Computed values

crystal  symmetry  method  result
RbSrVCl6  P312, #149  r2SCAN+U+rVV10  N_v at room temperature 5.6e+20 per cm³; ΔE to next VB (same spin) 0.00 eV; energy separation between the spin-up and spin-down valence-band maxima 1.01 eV
LiBaEuO3  Cmcm, #63  r²SCAN  N_v at room temperature 1.8e+20 per cm³; ΔE to next VB (same spin) 0.00 eV; energy separation between the spin-up and spin-down valence-band maxima 1.17 eV
MnSn2O6  P4_2/mnm, #136  r2SCAN+U  N_v at room temperature 2.5e+19 per cm³; ΔE to next VB (same spin) 0.35 eV; energy separation between the spin-up and spin-down valence-band maxima 0.11 eV
BaMg30MnO32  P4/mmm, #123  r2SCAN+U  N_v at room temperature 8.3e+20 per cm³; ΔE to next VB (same spin) 0.22 eV; energy separation between the spin-up and spin-down valence-band maxima 1.67 eV
BaIrTeO6  P312, #149  r²SCAN  N_v at room temperature 2.9e+20 per cm³; ΔE to next VB (same spin) 0.00 eV; energy separation between the spin-up and spin-down valence-band maxima 0.22 eV
Li4CoMn3O8  C2/m  r2SCAN+U  N_v at room temperature 3.7e+19 per cm³; ΔE to next VB (same spin) 0.07 eV; energy separation between the spin-up and spin-down valence-band maxima 0.68 eV
La2U2O7  Fd-3m, #227  r2SCAN+U  N_v at room temperature 1.3e+20 per cm³; ΔE to next VB (same spin) 0.06 eV; energy separation between the spin-up and spin-down valence-band maxima 2.87 eV
Mn2O3F  Imma  r2SCAN+U  N_v at room temperature 2.6e+20 per cm³; ΔE to next VB (same spin) 0.00 eV; energy separation between the spin-up and spin-down valence-band maxima 0.37 eV
Na2InVF8  Cmmm, #65  r2SCAN+U  N_v at room temperature 1.3e+21 per cm³; ΔE to next VB (same spin) 0.56 eV
MgCr2O6  Amm2, #38  r2SCAN+U  N_v at room temperature 1e+21 per cm³; ΔE to next VB (same spin) 0.02 eV; energy separation between the spin-up and spin-down valence-band maxima 0.37 eV
Rb4AmF10  C2/m, #12  r²SCAN  N_v at room temperature 1.5e+21 per cm³; ΔE to next VB (same spin) 0.48 eV; energy separation between the spin-up and spin-down valence-band maxima 0.60 eV
La2CuFeO6  R-3  r2SCAN+U  N_v at room temperature 4.5e+19 per cm³; ΔE to next VB (same spin) 0.06 eV; energy separation between the spin-up and spin-down valence-band maxima 0.33 eV
Tl2VSe2F  P21/m  r²SCAN  N_v at room temperature 3.7e+19 per cm³; ΔE to next VB (same spin) 0.14 eV; energy separation between the spin-up and spin-down valence-band maxima 0.28 eV
Ca2MnGeO6  P2_1/c, #14  r2SCAN+U  N_v at room temperature 4.1e+20 per cm³; ΔE to next VB (same spin) 0.00 eV; energy separation between the spin-up and spin-down valence-band maxima 0.03 eV
Eu2Ta2O7Cl2  C2/m, #12  r²SCAN  N_v at room temperature 3.3e+20 per cm³; ΔE to next VB (same spin) 0.01 eV; energy separation between the spin-up and spin-down valence-band maxima 0.26 eV
CsLiNpSe3  Cmcm, #63  r2SCAN+rVV10  N_v at room temperature 1.5e+20 per cm³; ΔE to next VB (same spin) 0.00 eV; energy separation between the spin-up and spin-down valence-band maxima 0.44 eV